DFT results

crystal  space group  method  maximum local magnetic moment [μB]  net magnetization [T]  absolute spin polarisation at the Fermi level [%]  energy of the lowest non-ferromagnetic order relative to the ferromagnetic state [meV per magnetic atom]
Fe4Ni15Al  P4/mmm  r2SCAN  3.19  1.20  48  7